| compound | space group | method | result |
|---|---|---|---|
| TaNbGa6 | Cmme | DFT-PBE | unit cell volume 515.8 Å³; number of atoms in the cell 32 |
| PtAgIr₆ | P4/mmm, #123 | DFT-PBEsol | unit cell volume (8 atoms) 115.6 Å³; volume per atom 14.45 Å³ |
| AuO | P4₂/mmc, #131 | vdW-DF | unit cell volume (4 atoms) 65.72 Å³ |
| SrPt₄In | F4̄3m, #216 | r2SCAN-L | volume of the conventional unit cell (24 atoms) 465.6 Å³ |